We ran PBE on monocalcium ferrite in I-4 and found that its unit-cell volume (Z = 2) is 215.3 Å³. When AcPdBi in P6_3mc is calculated with PBEsol, the unit-cell volume (Z = 2) is 165.4 Å³. When Hf2ZrS2Se4 in C2/m is calculated with HSE06+D3, the unit-cell volume is 447.2 Å³ and the number of atoms in the cell is 18. When Dy2FeGa6 in Fm-3m is calculated with r2SCAN, the unit-cell volume is 644.8 Å³ and the number of atoms in the cell is 36. When Pb5S2Se2Te in R3m is calculated with HISS, the unit-cell volume (hexagonal axes) is 867.0 Å³, the number of atoms in the cell is 30 and the volume per atom is 28.90 Å³. When Ca2ZnF6 in Immm is calculated with PET-MAD-S 1.6 (machine-learned potential), the unit-cell volume (18 atoms) is 222.5 Å³ and the volume per atom is 12.36 Å³. When D022 hafnium trialuminide is calculated with r2SCAN+rVV10, the unit-cell volume is 135.4 Å³ and the number of atoms in the cell is 8. When TiTeI2 in C2/m is calculated with HSE06, the unit-cell volume is 616.3 Å³, the number of atoms in the cell is 16 and the volume per atom is 38.52 Å³. When Dy4InSe3 in I4/mmm is calculated with r2SCAN+rVV10, the unit-cell volume (16 atoms) is 397.4 Å³. We ran r2SCAN+rVV10 on carbon in Immm and found that its unit-cell volume is 1230 Å³ and its number of atoms in the cell is 120. When V3Mn2Al2 in R-3m is calculated with r2SCAN (remark: doubtful), the unit-cell volume (hexagonal axes) is 283.3 Å³ and the number of formula units Z is 3. When α-NaFeO2-type SrHfN2 in R-3m is calculated with LDA, the unit-cell volume (hexagonal axes, 12 atoms) is 164.3 Å³. We ran r2SCAN on PdIn2 in Fm-3m and found that its unit-cell volume is 261.7 Å³, its number of atoms in the cell is 12 and its volume per atom is 21.81 Å³. We ran EAM (force field) on TaWMo3 in I4mm and found that its unit-cell volume is 161.2 Å³ and its number of atoms in the cell is 10. We ran HSEsol on RbTh2P3 in P-3m1 and found that its unit-cell volume is 173.1 Å³, its number of atoms in the cell is 6 and its volume per atom is 28.85 Å³. When NiZnGa in Pmmm is calculated with HSE06, the unit-cell volume (3 atoms) is 45.06 Å³. We ran r2SCAN on KLiF2 in I-42d and found that its unit-cell volume is 220.6 Å³ and its number of formula units Z is 4. We ran MACE-MPA-0 (machine-learned potential) on Pb4Zn2Se5Te in P-3m1 and found that its unit-cell volume is 324.5 Å³, its number of atoms in the cell is 12 and its volume per atom is 27.04 Å³. We ran r2SCAN on Nb4CoPtAl6 in P-3m1 and found that its unit-cell volume is 181.3 Å³ and its number of formula units Z is 1. When Ti4Co7Ge6 in Im-3m is calculated with PBE, the unit-cell volume (34 atoms) is 449.1 Å³. We ran MACE-MPA-0 (machine-learned potential) on Au4Cu2Pd3Sb3 in P3m1 and found that its unit-cell volume (Z = 1) is 253.2 Å³. We ran r2SCAN+D3(BJ) on C7H4F2Se in P2_1/m and found that its unit-cell volume is 377.1 Å³ and its number of atoms in the cell is 28. When KLi2CuO2 in I4mm is calculated with MACE-MPA-0 (machine-learned potential), the unit-cell volume is 162.7 Å³ and the number of atoms in the cell is 12. We ran PBEsol on Sc3Zn2Ga in P-3m1 and found that its unit-cell volume is 108.1 Å³ and its number of formula units Z is 1. When MnPtAgPb in P-43m is calculated with PBEsol, the unit-cell volume is 288.6 Å³, the number of formula units Z is 4 and the volume per atom is 18.04 Å³. When CoWO3(BO3) in P1 is calculated with r2SCAN+U, the unit-cell volume (36 atoms) is 362.5 Å³. We ran PBEsol on ThPb in R-3m and found that its unit-cell volume (hexagonal axes, Z = 3) is 174.6 Å³. When Cu3ScGa2O6 in C2/m is calculated with r2SCAN+U, the unit-cell volume is 276.5 Å³ and the number of atoms in the cell is 24. We ran EAM (force field) on Ag3Al in Fm-3m and found that its unit-cell volume is 283.8 Å³, its number of atoms in the cell is 16 and its volume per atom is 17.73 Å³. When AgGaP2S6 in C2 is calculated with r2SCAN+D3(BJ), the unit-cell volume (20 atoms) is 408.6 Å³. We ran PBE on fcc Fe in Fm-3m (remark: not the ground state) and found that its unit-cell volume is 42.15 Å³, its number of atoms in the cell is 4 and its volume per atom is 10.54 Å³. When BaCo2Sn2 in I4/mmm is calculated with HSE06 (remark: doubtful: the cell isn't fully relaxed), the unit-cell volume is 249.1 Å³ and the number of atoms in the cell is 10.